B3LYP predicts that In3La (Pm-3m, #221) has a volume of the unit cell (4 atoms) of 114.8 Å³.
r²SCAN+rVV10 predicts that MoTiTe4 (P2/m) (remark: doubtful: a missing or small moment may come from starting with too little spin, or none) has a cell volume of 158.5 Å³ and a number of formula units Z of 1.